{"formula": "Al2SeO6", "sg": "Pnnm", "xc": "r2SCAN", "stiffness coefficient c11 [GPa]": 221, "stiffness coefficient c12 [GPa]": 72.5, "stiffness coefficient c13 [GPa]": 120, "stiffness coefficient c22 [GPa]": 445, "stiffness coefficient c23 [GPa]": 115, "stiffness coefficient c33 [GPa]": 404}
{"formula": "C17H14Cu2I2NP", "sg": "P-1, no. 2", "xc": "r2SCAN+rVV10", "stiffness coefficient c11 [GPa]": 11.5, "stiffness coefficient c12 [GPa]": 9.6, "stiffness coefficient c13 [GPa]": 6.0, "stiffness coefficient c22 [GPa]": 18.8, "stiffness coefficient c23 [GPa]": 10.0, "stiffness coefficient c33 [GPa]": 17.0}
{"formula": "AsBa4Se3", "sg": "Pm-3m, no. 221", "xc": "r2SCAN+rVV10", "stiffness coefficient c11 [GPa]": 87.2, "stiffness coefficient c12 [GPa]": 15.0, "stiffness coefficient c44 [GPa]": 13.8}
{"formula": "Li2BaP2O7", "sg": "C2/c", "xc": "r2SCAN", "stiffness coefficient c11 [GPa]": 92.6, "stiffness coefficient c12 [GPa]": 34.9, "stiffness coefficient c13 [GPa]": 43.4, "stiffness coefficient c22 [GPa]": 110, "stiffness coefficient c23 [GPa]": 41.3, "stiffness coefficient c33 [GPa]": 118}
{"formula": "H2O4S", "sg": "C2/c, no. 15", "xc": "r2SCAN+rVV10", "stiffness coefficient c44 [GPa]": 14.1, "stiffness coefficient c55 [GPa]": 8.9, "stiffness coefficient c66 [GPa]": 20.4, "stiffness coefficient c15 [GPa]": 3.2, "stiffness coefficient c25 [GPa]": -3.1, "stiffness coefficient c35 [GPa]": -2.5}
{"formula": "C12H12CuN12", "sg": "C2/c", "xc": "r2SCAN+rVV10", "stiffness coefficient c46 [GPa]": -0.9}
{"formula": "BeMgP4Si2", "sg": "I-4, no. 82", "xc": "r2SCAN", "stiffness coefficient c16 [GPa]": -0.2}
{"formula": "Ca2LaCu2Al7", "sg": "R-3m", "xc": "r2SCAN", "stiffness coefficient c11 [GPa]": 140, "stiffness coefficient c12 [GPa]": 38.1, "stiffness coefficient c13 [GPa]": 44.2, "stiffness coefficient c33 [GPa]": 149, "stiffness coefficient c44 [GPa]": 61.5, "stiffness coefficient c14 [GPa]": -2.4}
{"formula": "BiInS", "sg": "Pnma, no. 62", "xc": "r2SCAN+rVV10", "stiffness coefficient c11 [GPa]": 58.7, "stiffness coefficient c12 [GPa]": 21.4, "stiffness coefficient c13 [GPa]": 22.1, "stiffness coefficient c22 [GPa]": 78.9, "stiffness coefficient c23 [GPa]": 25.9, "stiffness coefficient c33 [GPa]": 30.8}
{"formula": "FeTi2", "sg": "Cmcm, no. 63", "xc": "r2SCAN", "stiffness coefficient c11 [GPa]": 179, "stiffness coefficient c12 [GPa]": 63.0, "stiffness coefficient c13 [GPa]": 48.2, "stiffness coefficient c22 [GPa]": 224, "stiffness coefficient c23 [GPa]": 87.0, "stiffness coefficient c33 [GPa]": 231}
{"formula": "Mg2MnO6Sn", "sg": "R3, no. 146", "xc": "r2SCAN+U", "stiffness coefficient c11 [GPa]": 337, "stiffness coefficient c12 [GPa]": 125, "stiffness coefficient c13 [GPa]": 118, "stiffness coefficient c33 [GPa]": 308, "stiffness coefficient c44 [GPa]": 116, "stiffness coefficient c14 [GPa]": 0.0}
{"formula": "Co3AsO8", "sg": "C2/m", "xc": "r2SCAN+U", "stiffness coefficient c11 [GPa]": 211, "stiffness coefficient c12 [GPa]": 70.1, "stiffness coefficient c13 [GPa]": 66.9, "stiffness coefficient c22 [GPa]": 230, "stiffness coefficient c23 [GPa]": 65.2, "stiffness coefficient c33 [GPa]": 315}
{"formula": "AuSn4", "sg": "I41/a", "xc": "r2SCAN", "remark": "elastically unstable", "stiffness coefficient c11 [GPa]": 50.7, "stiffness coefficient c12 [GPa]": 52.0, "stiffness coefficient c13 [GPa]": 43.5, "stiffness coefficient c33 [GPa]": 81.4, "stiffness coefficient c44 [GPa]": -8.5, "stiffness coefficient c66 [GPa]": 6.0}
{"formula": "GdPdIn", "sg": "P-62m", "xc": "r2SCAN", "stiffness coefficient c11 [GPa]": 134, "stiffness coefficient c12 [GPa]": 68.9, "stiffness coefficient c13 [GPa]": 80.7, "stiffness coefficient c33 [GPa]": 107, "stiffness coefficient c44 [GPa]": 49.4}
{"formula": "AsNi2O6Sc", "sg": "R3, no. 146", "xc": "r2SCAN+U and HSE06", "stiffness coefficient c15 [GPa]": -11.9}
{"formula": "AlGa2Te3", "sg": "C2/m, no. 12", "xc": "r2SCAN+rVV10", "stiffness coefficient c11 [GPa]": 27.7, "stiffness coefficient c12 [GPa]": 16.7, "stiffness coefficient c13 [GPa]": 11.4, "stiffness coefficient c22 [GPa]": 78.4, "stiffness coefficient c23 [GPa]": 8.8, "stiffness coefficient c33 [GPa]": 58.4}
{"formula": "O9Sr3W2", "sg": "R-3c, no. 167", "xc": "r2SCAN", "remark": "elastically unstable", "stiffness coefficient c11 [GPa]": 172, "stiffness coefficient c12 [GPa]": 64.8, "stiffness coefficient c13 [GPa]": 31.9, "stiffness coefficient c33 [GPa]": 153, "stiffness coefficient c44 [GPa]": -21.4, "stiffness coefficient c14 [GPa]": -6.0}
{"formula": "CoIr2La6Rh", "sg": "R3, no. 146", "xc": "r2SCAN", "stiffness coefficient c11 [GPa]": 74.5, "stiffness coefficient c12 [GPa]": 42.8, "stiffness coefficient c13 [GPa]": 41.5, "stiffness coefficient c33 [GPa]": 75.1, "stiffness coefficient c44 [GPa]": 19.9, "stiffness coefficient c14 [GPa]": -0.9}
{"formula": "NdP2S7Tl", "sg": "P21/c, no. 14", "xc": "r2SCAN+rVV10", "stiffness coefficient c44 [GPa]": 14.9, "stiffness coefficient c55 [GPa]": 15.9, "stiffness coefficient c66 [GPa]": 9.1, "stiffness coefficient c15 [GPa]": -0.6, "stiffness coefficient c25 [GPa]": 1.6, "stiffness coefficient c35 [GPa]": -0.6}
{"formula": "LaMn3Si2", "sg": "C2/m, no. 12", "xc": "r2SCAN", "stiffness coefficient c11 [GPa]": 133, "stiffness coefficient c12 [GPa]": 45.9, "stiffness coefficient c13 [GPa]": 57.0, "stiffness coefficient c22 [GPa]": 145, "stiffness coefficient c23 [GPa]": 48.2, "stiffness coefficient c33 [GPa]": 140}
{"formula": "Au3Mn", "sg": "Pmmn, no. 59", "xc": "r2SCAN", "stiffness coefficient c44 [GPa]": 32.2, "stiffness coefficient c55 [GPa]": 31.2, "stiffness coefficient c66 [GPa]": 21.4}
{"formula": "Ba2LaMnTe5", "sg": "Cmc21, no. 36", "xc": "r2SCAN+rVV10", "stiffness coefficient c11 [GPa]": 60.6, "stiffness coefficient c12 [GPa]": 22.5, "stiffness coefficient c13 [GPa]": 27.1, "stiffness coefficient c22 [GPa]": 49.5, "stiffness coefficient c23 [GPa]": 20.0, "stiffness coefficient c33 [GPa]": 46.2}
{"formula": "ClF6O2Sb", "sg": "P2/c, no. 13", "xc": "r2SCAN+rVV10", "stiffness coefficient c44 [GPa]": 10.3, "stiffness coefficient c55 [GPa]": 8.7, "stiffness coefficient c66 [GPa]": 10.6, "stiffness coefficient c15 [GPa]": -3.8, "stiffness coefficient c25 [GPa]": -2.5, "stiffness coefficient c35 [GPa]": 0.3}
{"formula": "Ti4AuAlN2", "sg": "P-6m2", "xc": "r2SCAN", "stiffness coefficient c11 [GPa]": 322, "stiffness coefficient c12 [GPa]": 86.0, "stiffness coefficient c13 [GPa]": 115, "stiffness coefficient c33 [GPa]": 322, "stiffness coefficient c44 [GPa]": 99.1}
{"formula": "Ni6SiZn5", "sg": "Immm, no. 71", "xc": "r2SCAN", "stiffness coefficient c11 [GPa]": 260, "stiffness coefficient c12 [GPa]": 149, "stiffness coefficient c13 [GPa]": 114, "stiffness coefficient c22 [GPa]": 214, "stiffness coefficient c23 [GPa]": 163, "stiffness coefficient c33 [GPa]": 254}
{"formula": "FeIr4ZnGa2", "sg": "P4/mmm", "xc": "r2SCAN", "stiffness coefficient c11 [GPa]": 405, "stiffness coefficient c12 [GPa]": 156, "stiffness coefficient c13 [GPa]": 192, "stiffness coefficient c33 [GPa]": 365, "stiffness coefficient c44 [GPa]": 127, "stiffness coefficient c66 [GPa]": 83.0}
{"formula": "Ba2Pd4InGe3", "sg": "P-4m2", "xc": "r2SCAN", "stiffness coefficient c11 [GPa]": 117, "stiffness coefficient c12 [GPa]": 50.9, "stiffness coefficient c13 [GPa]": 71.1, "stiffness coefficient c33 [GPa]": 95.5, "stiffness coefficient c44 [GPa]": 31.8, "stiffness coefficient c66 [GPa]": 12.1}
{"formula": "Cl2Fe", "sg": "C2/m, no. 12", "xc": "r2SCAN+U+rVV10", "stiffness coefficient c46 [GPa]": -4.7}
{"formula": "α-cristobalite AlO4P", "xc": "r2SCAN", "stiffness coefficient c44 [GPa]": 53.5, "stiffness coefficient c55 [GPa]": 56.0, "stiffness coefficient c66 [GPa]": 19.6}
{"formula": "Ag2GeO6Te", "sg": "R3, no. 146", "xc": "r2SCAN", "stiffness coefficient c15 [GPa]": 0.7}
{"formula": "Ba2CrO4", "sg": "P21/c", "xc": "r2SCAN+U", "stiffness coefficient c46 [GPa]": -3.8}
{"formula": "CrF2", "sg": "P21/c, no. 14", "xc": "r2SCAN+U", "stiffness coefficient c44 [GPa]": 68.0, "stiffness coefficient c55 [GPa]": 22.6, "stiffness coefficient c66 [GPa]": 22.9, "stiffness coefficient c15 [GPa]": -8.8, "stiffness coefficient c25 [GPa]": 0.5, "stiffness coefficient c35 [GPa]": -20.3}